Mg5ZnAs4 (space group P3m1)
functional: r2SCAN+rVV10
unit-cell volume: 204.1 Å³
number of atoms in the cell: 10
volume per atom: 20.41 Å³

Ge1 Si3 Sn4 (space group Cm)
functional: PET-OMat-S (machine-learned potential)
unit cell volume (16 atoms): 453.6 Å³
volume per atom: 28.35 Å³

B3 Ga1 P4 (space group P3m1)
functional: GGA-PBEsol
unit cell volume: 106.9 Å³
number of atoms in the cell: 8
volume per atom: 13.37 Å³

Fe2 Lu1 (space group Fd-3m)
functional: GGA-PBEsol
unit cell volume: 347.2 Å³
number of atoms in the cell: 24

As2 Cs3 Mn1 (space group Ibam)
functional: r2SCAN+rVV10
conventional cell volume: 898.6 Å³
number of formula units Z: 4
volume per atom: 37.44 Å³

Cu2GaAlO4 (space group P-3m1)
functional: r2SCAN+rVV10
unit-cell volume (8 atoms): 82.40 Å³
volume per atom: 10.30 Å³

cotunnite (PbCl2) (space group Pnma)
functional: r2SCAN+rVV10
unit-cell volume (Z = 4): 309.5 Å³

Cu3 Ni1 Pd1 Sc1 (space group R3m)
functional: GGA-PBEsol
cell volume V (hexagonal axes): 234.1 Å³
number of atoms in the cell: 18

Ba1 H4 Ti1 (space group R-3m)
functional: rMS-RPBEl
unit cell volume (hexagonal axes): 216.6 Å³
number of atoms in the cell: 18
volume per atom: 12.04 Å³

InGa2AlAs4 (space group Pmm2)
functional: SevenNet-0 (machine-learned potential)
cell volume: 200.8 Å³
number of atoms in the cell: 8

Ga2SiGeO6 (space group P31m)
functional: r²SCAN
cell volume: 120.3 Å³
number of formula units Z: 1
volume per atom: 12.03 Å³

Co1 Ir7 (space group Fm-3m)
functional: r²SCAN
volume of the unit cell (Z = 4): 446.1 Å³
volume per atom: 13.94 Å³